Computed values

1. Rb2La2TiS6 in C2/m: r²SCAN+rVV10 unit cell volume (Z = 2) 649.4 Å³
2. delta-WN in P-6m2: MACE-MPA-0 (machine-learned potential) volume of the conventional unit cell (Z = 1) 19.68 Å³, volume per atom 9.838 Å³
3. orthorhombic ZnBaF₄ in #63: r2SCAN meta-GGA unit cell volume 347.5 Å³, number of atoms in the cell 24
4. monoclinic VCoO₄ in #13: SevenNet-l3i5 (machine-learned potential) conventional cell volume 112.4 Å³, number of atoms in the cell 12